DFT results

Calculations on Sn4GeSi3 in Cm with DFT (LDA) yield a formation energy from the elements of 0.12 eV per atom. With DFT (r2SCAN), we obtain for orthorhombic MgHfTi in Cmcm, no. 63 a formation energy from the elements of 0.07 eV per atom. Calculations on tetragonal LaY2MgO in P4/mmm, no. 123 with DFT (r2SCAN) yield a formation energy from the elements of -1.28 eV per atom. Calculations on tetragonal Ba2AuIn in P4/mmm, no. 123 with DFT (r2SCAN) yield a formation energy from the elements of -0.60 eV per atom.